Calculated properties

Formula, Space group, Functional, Result
Cu2CaSiTe4, I-42m, DFT-PBEsol, unit cell volume (16 atoms) 460.3 Å³; volume per atom 28.77 Å³
Bi2O2Se (bismuth oxyselenide), No. 139, DFT-PBEsol, unit cell volume 182.2 Å³; number of atoms in the cell 10; volume per atom 18.22 Å³